Computed values

- BGaP2 (P-4m2, No. 115): PET-OMAD-S (machine-learned potential) min. optical phonon freq. at Γ (imag. as negative) 157.9 cm^-1, average linear thermal expansion coefficient at 300 K 4.642 ppm/K, in-plane (⊥ c) coefficient of linear thermal expansion at 300 K 2.960 ppm/K, linear thermal expansion coefficient parallel to the c axis at 300 K 8.007 ppm/K, overall Grueneisen parameter (T = 300 K) 0.772, heat capacity at constant pressure (300 K) 77.00 J/(mol K)